Calculated properties

| Crystal | Symmetry | System | Method | Longest Zr bond length in the first coordination shell [Å] | (010) out-of-plane strain [%] |
|---|---|---|---|---|---|
| Zr₈Co₃Cu | C222 | biaxial ε∥ = -0.5%, (010) plane | r2SCAN | 3.484 | 0.695 |